When Cs2SeO4 (Pnma) is measured, the density is 4.4528 g/cm³ (293 K). We ran DFT-r2SCAN on β-K2SO4-type caesium selenate and found that its elastic shear modulus is 11.8 GPa, its Young's modulus is 30.5 GPa, its Poisson's coefficient ν is 0.29, its theoretical density is 4.44 g/cc, its B is 24.5 GPa and its universal anisotropic index is 0.01. We ran DFT-r2SCAN on CuRuTi₄ (#123) and found that its elastic shear modulus is 73.9 GPa, its Young's modulus is 191 GPa, its Poisson's coefficient ν is 0.29, its theoretical density is 6.46 g/cc, its B is 149 GPa and its universal anisotropic index is 0.33. When CsSb(SO4)2 (P212121) is calculated with DFT-r2SCAN, the elastic shear modulus is 12.6 GPa, the Young's modulus is 31.8 GPa, the Poisson's coefficient ν is 0.26, the theoretical density is 3.88 g/cc, the B is 19.7 GPa and the universal anisotropic index is 1.0. We ran DFT-r2SCAN on In₄IrLa₂Rh (#38) and found that its elastic shear modulus is 28.0 GPa, its Young's modulus is 75.8 GPa, its Poisson's coefficient ν is 0.35, its theoretical density is 9.20 g/cc, its B is 85.4 GPa and its universal anisotropic index is 2.8. When Fe2Ni9Au (P4/mmm) is calculated with DFT-r2SCAN, the elastic shear modulus is 93.2 GPa, the Young's modulus is 243 GPa, the Poisson's coefficient ν is 0.30, the theoretical density is 10.2 g/cc, the B is 206 GPa and the universal anisotropic index is 0.80. We ran DFT-r2SCAN on AgAl₃Ga₄La₂ (#115) and found that its elastic shear modulus is 42.1 GPa, its Young's modulus is 107 GPa, its Poisson's coefficient ν is 0.27, its theoretical density is 6.01 g/cc, its B is 77.3 GPa and its universal anisotropic index is 0.11. When C₆H₂₀CuNiO₁₆ (#2) is calculated with r2SCAN+U+rVV10, the elastic shear modulus is 12.8 GPa, the Young's modulus is 33.5 GPa, the Poisson's coefficient ν is 0.31, the theoretical density is 2.18 g/cc, the B is 24.7 GPa and the universal anisotropic index is 2.5. We ran DFT-r2SCAN on Ni₃WZn₂ (#123) and found that its elastic shear modulus is 92.5 GPa, its Young's modulus is 240 GPa, its Poisson's coefficient ν is 0.30, its theoretical density is 11.3 g/cc, its B is 198 GPa and its universal anisotropic index is 0.99. When ordered In₀.₈₇₅Al₀.₁₂₅P (#216) is calculated with r2SCAN+rVV10, the elastic shear modulus is 35.4 GPa, the Young's modulus is 91.5 GPa, the Poisson's coefficient ν is 0.29, the theoretical density is 4.52 g/cc, the B is 73.0 GPa and the universal anisotropic index is 0.67. We ran DFT-r2SCAN on Cs₃O₁₆P₃Re₄ (#215) and found that its elastic shear modulus is 31.6 GPa, its Young's modulus is 81.7 GPa, its Poisson's coefficient ν is 0.29, its theoretical density is 5.44 g/cc, its B is 65.7 GPa and its universal anisotropic index is 3.1. We ran DFT-r2SCAN on HfNi₂Zn (#225) and found that its elastic shear modulus is 52.2 GPa, its Young's modulus is 142 GPa, its Poisson's coefficient ν is 0.36, its theoretical density is 11.1 g/cc, its B is 170 GPa and its universal anisotropic index is 1.1. We ran r2SCAN+rVV10 on Cd₂GeSe₄ (#82) and found that its elastic shear modulus is 18 GPa and its Young's modulus is 47 GPa. When SrCaSn (Pnma) is calculated with DFT-r2SCAN, the elastic shear modulus is 21.7 GPa, the Young's modulus is 53.1 GPa, the Poisson's coefficient ν is 0.23, the theoretical density is 3.90 g/cc, the B is 31.9 GPa and the universal anisotropic index is 0.22. We ran r2SCAN+rVV10 on Sr11InP9 (Iba2) and found that its elastic shear modulus is 30.7 GPa, its Young's modulus is 74.8 GPa, its Poisson's coefficient ν is 0.22, its theoretical density is 3.96 g/cc, its B is 44.0 GPa and its universal anisotropic index is 0.12. When Cl₂₄MnRh₇Se₃₆ (#1) is calculated with r2SCAN+rVV10, the elastic shear modulus is 9 GPa and the Young's modulus is 23 GPa. We ran DFT-r2SCAN on Ti2CoIr2CuIn2 (P-4m2) and found that its elastic shear modulus is 56.7 GPa, its Young's modulus is 154 GPa, its Poisson's coefficient ν is 0.36, its theoretical density is 11.3 g/cc, its B is 182 GPa and its universal anisotropic index is 1.4. When Co₂CsGe₄LaNi₂ (#115) is calculated with DFT-r2SCAN, the elastic shear modulus is 30 GPa and the Young's modulus is 76 GPa. When VCr3Ga2C2 (P3m1) is calculated with DFT-r2SCAN, the elastic shear modulus is 120 GPa and the Young's modulus is 288 GPa. We ran DFT-r2SCAN on K3BaHf2W2O12 (P-4m2) and found that its elastic shear modulus is 117 GPa and its Young's modulus is 291 GPa. When B₃Nb₁₀Si₃ (#42) is calculated with DFT-r2SCAN, the elastic shear modulus is 155 GPa, the Young's modulus is 377 GPa, the Poisson's coefficient ν is 0.22, the theoretical density is 7.39 g/cc, the B is 222 GPa and the universal anisotropic index is 0.04. When CaBe2Ge2-type Ir₂Si₂Tb is calculated with DFT-r2SCAN, the elastic shear modulus is 71.8 GPa, the Young's modulus is 192 GPa, the Poisson's coefficient ν is 0.34, the theoretical density is 12 g/cc, the B is 195 GPa and the universal anisotropic index is 0.02. We ran DFT-r2SCAN on CaCl₃Na (#148) and found that its elastic shear modulus is 10 GPa and its Young's modulus is 28 GPa. When GaPtZr₆ (#200) is calculated with DFT-r2SCAN, the elastic shear modulus is 45.0 GPa, the Young's modulus is 120 GPa, the Poisson's coefficient ν is 0.33, the theoretical density is 8.27 g/cc, the B is 117 GPa and the universal anisotropic index is 0.45. When InPd₂Pu₂ (#127) is calculated with DFT-r2SCAN, the elastic shear modulus is 31.4 GPa, the Young's modulus is 83.8 GPa, the Poisson's coefficient ν is 0.33, the theoretical density is 11.8 g/cc, the B is 84.0 GPa and the universal anisotropic index is 0.45. When Y4AsPSe2 (P2/m) is calculated with DFT-r2SCAN, the elastic shear modulus is 54.4 GPa, the Young's modulus is 134 GPa, the Poisson's coefficient ν is 0.23, the theoretical density is 5.38 g/cc, the B is 83.1 GPa and the universal anisotropic index is 0.72. When BeC₂N₄Zn (#24) is calculated with DFT-r2SCAN, the elastic shear modulus is 35 GPa and the Young's modulus is 93 GPa. When 21R-Ba₇Ca₂Mn₅O₂₀ is calculated with r2SCAN+U, the elastic shear modulus is 61 GPa and the Young's modulus is 153 GPa. When C6H18FeHgN4Sb2Se5 (P-1) is calculated with r2SCAN+rVV10, the elastic shear modulus is 8.4 GPa, the Young's modulus is 21.8 GPa, the Poisson's coefficient ν is 0.29, the theoretical density is 3.77 g/cc, the B is 17.4 GPa and the universal anisotropic index is 1.0. We ran r2SCAN+rVV10 on F₆H₃OSb (#199) and found that its elastic shear modulus is 12.5 GPa, its Young's modulus is 32.3 GPa, its Poisson's coefficient ν is 0.29, its theoretical density is 3.44 g/cc, its B is 26.1 GPa and its universal anisotropic index is 0.37. We ran DFT-r2SCAN on SrMg2Sn2O7 (I4/mmm) and found that its elastic shear modulus is 91.8 GPa, its Young's modulus is 230 GPa, its Poisson's coefficient ν is 0.26, its theoretical density is 5.58 g/cc, its B is 156 GPa and its universal anisotropic index is 0.07. We ran DFT-r2SCAN on NiRhSe₄ (#14) and found that its elastic shear modulus is 54 GPa and its Young's modulus is 135 GPa. When AuP₂Sr₂ (#12) is calculated with r2SCAN+rVV10, the elastic shear modulus is 35.9 GPa, the Young's modulus is 90.5 GPa, the Poisson's coefficient ν is 0.26, the theoretical density is 5.94 g/cc, the B is 62.2 GPa and the universal anisotropic index is 0.73.